First-principles data

HSE06 predicts that Na2SrOsO6 (space group Fm-3m) has a cell volume (40 atoms) of 612.0 Å³.
r2SCAN predicts that Ca2Hf7O16 (space group R-3) has a cell volume (hexagonal axes, Z = 3) of 913.5 Å³.